Q: What does r2SCAN give for a (102)-oriented surface of dilithium chromate (space group Pmn2₁, No. 31) (no spin)?
A: The surface formation energy is 0.39 J m-2.

Q: What does HISS give for a (100)-oriented surface of LaSeCl (space group Pnma, No. 62) (7.5 Å film) (remark: doubtful: it includes the strain energy of another functional's geometry)?
A: The surface formation energy is 0.71 J m-2.